NaSrRhF₆ [#149] by r²SCAN → unit cell volume (9 atoms) 135.6 Å³
Cu₂P [#225] by r²SCAN+rVV10 → volume of the unit cell 159.8 Å³, number of formula units Z 4
Li₄AuF₅ [#166] by PET-MAD-S 1.6 (machine-learned potential) → unit cell volume (hexagonal axes) 278.2 Å³, number of formula units Z 3, volume per atom 9.274 Å³
MnNi₃ [#123] by SevenNet-l3i5 (machine-learned potential) (remark: doubtful: it relaxed to a cell whose proportions differ from the given one's by over 8%) → volume of the conventional unit cell (Z = 1) 42.94 Å³